Simulation summary

Experimentally, CuGaS2 (I-42d) has a size of the birefringence of 0.0057 (ne < no) and a refractive index of 2.67 (chalcopyrite). HSE06, on the structure from r2SCAN, of the electrons alone, at long wavelengths predicts that chalcopyrite CuGaS2 (I-42d) has a birefringence in HSE06 of 0.004 and a refractive index in HSE06 of 2.540.